First-principles data

Tl3CaCd2F9 (P-3m1, trigonal) was studied in HSE06, where its calculated band gap equals 5.46 eV.

Within GW (G₀W₀@r²SCAN), Ga4BPAs4 (Imm2) (-1% biaxial strain in the (100) plane) is found to have a calculated band gap of 0.87 eV.